r2SCAN meta-GGA predicts that Mg2IrGe [P63/mmc, no. 194] has an avg. Im ε_inter for λ from 800 to 2500 nm of 11. r2SCAN meta-GGA predicts that CaRhGaGe2 [I-4m2] has an avg. Im ε_inter for λ from 800 to 2500 nm of 28. r2SCAN meta-GGA gives Ti4InAlC2 [P-6m2, no. 187] an avg. Im ε_inter for λ from 800 to 2500 nm of 24. r2SCAN meta-GGA predicts that Y2ScPt7P3 [I-4m2] has an avg. Im ε_inter for λ from 800 to 2500 nm of 23. r2SCAN meta-GGA predicts that Sr2Cu3InSn4 [P-4m2, no. 115] has an avg. Im ε_inter for λ from 800 to 2500 nm of 18. r2SCAN meta-GGA gives BaGa2Al2 [I4/mmm] an avg. Im ε_inter for λ from 800 to 2500 nm of 24. r2SCAN meta-GGA gives Ca3Ni4B4N3 [I4/mmm, no. 139] an avg. Im ε_inter for λ from 800 to 2500 nm of 15. r2SCAN meta-GGA gives Ru2VGa [P4/mmm, no. 123] an avg. Im ε_inter for λ from 800 to 2500 nm of 18. r²SCAN+rVV10 gives Sr3In4Bi4 [Immm] an avg. Im ε_inter for λ from 800 to 2500 nm of 29. r2SCAN meta-GGA predicts that Ca2Ir2Ge2C [C2/m, no. 12] has an avg. Im ε_inter for λ from 800 to 2500 nm of 22. r2SCAN meta-GGA predicts that Ca2IrPdSn4 [Amm2] has an avg. Im ε_inter for λ from 800 to 2500 nm of 25. r2SCAN meta-GGA gives Tb2Tl [Pmmn, no. 59] an avg. Im ε_inter for λ from 800 to 2500 nm of 31. r²SCAN+rVV10 gives Y4AuTe2Se [P2/m, no. 10] an avg. Im ε_inter for λ from 800 to 2500 nm of 20. r2SCAN meta-GGA predicts that BaIn2Sn [P21/m, no. 11] has an avg. Im ε_inter for λ from 800 to 2500 nm of 27. r2SCAN meta-GGA gives TaCoRh [P63/mmc, no. 194] an avg. Im ε_inter for λ from 800 to 2500 nm of 39. r2SCAN meta-GGA gives Sr3Au9Ga2 [Immm, no. 71] an avg. Im ε_inter for λ from 800 to 2500 nm of 44. r2SCAN meta-GGA gives LaPd7Zn5 [Imm2] an avg. Im ε_inter for λ from 800 to 2500 nm of 43. r2SCAN meta-GGA predicts that ScNi4Zn8 [I4/mmm] has an avg. Im ε_inter for λ from 800 to 2500 nm of 28. r2SCAN meta-GGA gives IrPd2Sb6 [P-31m, no. 162] an avg. Im ε_inter for λ from 800 to 2500 nm of 30. r2SCAN meta-GGA predicts that Sc4RuCu2Al [R-3m, no. 166] has an avg. Im ε_inter for λ from 800 to 2500 nm of 34. r2SCAN meta-GGA gives B11 TiAu [P4/nmm, no. 129] an avg. Im ε_inter for λ from 800 to 2500 nm of 28. r2SCAN meta-GGA predicts that PdTi4S8 [R-3m, no. 166] has an avg. Im ε_inter for λ from 800 to 2500 nm of 14. r²SCAN+rVV10 predicts that La2Ru [C2/m, no. 12] has an avg. Im ε_inter for λ from 800 to 2500 nm of 40. r2SCAN meta-GGA gives Cu6Au2Zn [C2/m, no. 12] an avg. Im ε_inter for λ from 800 to 2500 nm of 48.